r2SCAN predicts that gray tin (elemental tin) has a volume of the conventional unit cell of 281.4 Å³ and a number of atoms in the cell of 8. PBE predicts that VFeN2 (P-4m2, no. 115) has a volume of the conventional unit cell (Z = 1) of 40.62 Å³ and a volume per atom of 10.16 Å³. r2SCAN predicts that ScNiAs2 (I4/mmm, no. 139) has a volume of the conventional unit cell of 262.7 Å³, a number of formula units Z of 4 and a volume per atom of 16.42 Å³. r2SCAN+D4 gives Ba2Lu2O5 (P4/mmm, no. 123) a volume of the conventional unit cell (9 atoms) of 153.5 Å³ and a volume per atom of 17.06 Å³. PBEsol predicts that CoPt7 (I4/mmm, no. 139) has a volume of the conventional unit cell (Z = 2) of 233.0 Å³. r2SCAN+rVV10 gives HfTi2PtSe8 (P2/m, no. 10) a volume of the conventional unit cell (12 atoms) of 275.1 Å³ and a volume per atom of 22.93 Å³. LDA predicts that MoTeSe (Cm, no. 8) has a volume of the conventional unit cell (Z = 6) of 404.8 Å³. r2SCAN+D3(BJ)-ATM predicts that HfZr2 (P6/mmm) has a volume of the conventional unit cell (3 atoms) of 67.13 Å³.